Computed values

- ZrFeIrIn intermetallic in #216, constrained to the TiFeIrIn lattice: PBEsol lowest Γ-point phonon frequency excluding acoustic modes (imaginary reported as negative) 206.2 cm⁻¹
- YTeI in Pmmn: r²SCAN+D3(BJ) lowest Γ-point phonon frequency excluding acoustic modes (imaginary reported as negative) 43.56 cm⁻¹
- MgHfAu2Si2 in P-6m2: MACE-MPA-0 (machine-learned potential) lowest Γ-point phonon frequency excluding acoustic modes (imaginary reported as negative) 74.95 cm⁻¹
- stannite Cu₂ZnGeTe₄, under uniaxial strain of +1.5% in the [100] direction, other dimensions fixed: r2SCAN lowest Γ-point phonon frequency excluding acoustic modes (imaginary reported as negative) 56.26 cm⁻¹
- MgZnPbSnS₄ in #10, -1.2% uniaxial deformation along [010]: PBEsol lowest Γ-point phonon frequency excluding acoustic modes (imaginary reported as negative) 33.78 cm⁻¹
- 1T-NbTe2 in P-3m1, at 1 GPa: optB88-vdW lowest Γ-point phonon frequency excluding acoustic modes (imaginary reported as negative) 105.5 cm⁻¹
- MgLa2Y in I-4m2: PBEsol lowest Γ-point phonon frequency excluding acoustic modes (imaginary reported as negative) 46.78 cm⁻¹
- scheelite-type YVO4 in I41/a, -1% uniaxial strain along [001]: r2SCAN lowest Γ-point phonon frequency excluding acoustic modes (imaginary reported as negative) 153.9 cm⁻¹, ⟨ε∞⟩ 4.617, orientationally averaged refractive index in the long-wavelength limit 2.149, extraordinary minus ordinary refractive index -0.094 [experiment: unstrained YVO4 (I41/amd): size of the birefringence = 0.2225 (single crystal, at 633 nm, 298 K); unstrained YVO4 (zircon type, I41/amd): refractive index = 1.98 (at 589 nm, synthetic)]
- RuPt₄NiGe₄ (ruthenium platinum nickel germanide) in #38: PET-OMat-S (machine-learned potential) lowest Γ-point phonon frequency excluding acoustic modes (imaginary reported as negative) 63.84 cm⁻¹
- Ba4Pt2ZnCuSb4 in Imm2, -3% uniaxial strain along [001]: PET-OMat-S (machine-learned potential) lowest Γ-point phonon frequency excluding acoustic modes (imaginary reported as negative) 38.45 cm⁻¹
- Pt₃Cu₂ intermetallic in #164: SevenNet-l3i5 (machine-learned potential) lowest Γ-point phonon frequency excluding acoustic modes (imaginary reported as negative) 44.64 cm⁻¹
- K₂Pd₃Se₄ (potassium palladium selenide) in #69: HSE06 lowest Γ-point phonon frequency excluding acoustic modes (imaginary reported as negative) 56.39 cm⁻¹
- AgCu2PSe4 in I-42m: r2SCAN lowest Γ-point phonon frequency excluding acoustic modes (imaginary reported as negative) 20.70 cm⁻¹, κl,avg (300 K) 0.890 W m-1 K-1, κL (⊥ c, 300 K) 0.947 W m-1 K-1, lattice thermal conductivity κL along c at room temperature 0.777 W m-1 K-1, Tr(κL)/3 at room temperature with zero isotopic mass variance 0.891 W m-1 K-1
- TaZr₂CN₂ in #107: PET-OMAD-S (machine-learned potential) lowest Γ-point phonon frequency excluding acoustic modes (imaginary reported as negative) 130.3 cm⁻¹
- TaNb₃C₂N₂ in #156: SevenNet-0 (machine-learned potential) lowest Γ-point phonon frequency excluding acoustic modes (imaginary reported as negative) 73.35 cm⁻¹
- Cu₂PbCl₆ (copper lead chloride) in #146: HSE06+D3(BJ) lowest Γ-point phonon frequency excluding acoustic modes (imaginary reported as negative) 61.38 cm⁻¹
- Fe₅Ga intermetallic in #12: PET-OMat-S (machine-learned potential) lowest Γ-point phonon frequency excluding acoustic modes (imaginary reported as negative) 130.8 cm⁻¹
- Al4P3As in Pmm2: PBEsol lowest Γ-point phonon frequency excluding acoustic modes (imaginary reported as negative) 95.84 cm⁻¹, ⟨ε∞⟩ 8.598, κl,avg (300 K) 40.34 W m-1 K-1, Tr(κL)/3 at room temperature with zero isotopic mass variance 40.34 W m-1 K-1, orientationally averaged refractive index in the long-wavelength limit 2.932
- Hf3Cu in P4/mmm, on the lattice of Hf3Pd: optPBE-vdW lowest Γ-point phonon frequency excluding acoustic modes (imaginary reported as negative) 80.02 cm⁻¹
- InGaP₂ (indium gallium phosphide) in #160: GFN1-xTB (tight binding) lowest Γ-point phonon frequency excluding acoustic modes (imaginary reported as negative) 40.04 cm⁻¹
- NbRuBi intermetallic in #216: PBEsol lowest Γ-point phonon frequency excluding acoustic modes (imaginary reported as negative) 162.6 cm⁻¹, ⟨ε∞⟩ 24.92, κl,avg (300 K) 14.41 W m-1 K-1, Tr(κL)/3 at room temperature with zero isotopic mass variance 14.63 W m-1 K-1, orientationally averaged refractive index in the long-wavelength limit 4.992, extraordinary minus ordinary refractive index 0.000
- YVN₂ (yttrium vanadium nitride) in #194, constrained to the YNbN₂ lattice: PBEsol lowest Γ-point phonon frequency excluding acoustic modes (imaginary reported as negative) 82.90 cm⁻¹
- Y2Rh in R-3m, on the lattice of La2Rh: r2SCAN (remark: doubtful: it relaxed to a cell whose proportions differ from the given one's by over 8%) lowest Γ-point phonon frequency excluding acoustic modes (imaginary reported as negative) 111.8 cm⁻¹
- K₅PtCuO₂ (potassium platinum copper oxide) in #123: MACE-MPA-0 (machine-learned potential) lowest Γ-point phonon frequency excluding acoustic modes (imaginary reported as negative) 16.92 cm⁻¹